[BEEF-vdW] CuSbSn [P4/nmm]: conventional cell volume (Z = 2) = 145.1 Å³
[r2SCAN] AgCu(NO2)2 [C2/m, No. 12]: conventional cell volume (Z = 2) = 199.2 Å³, volume per atom = 12.45 Å³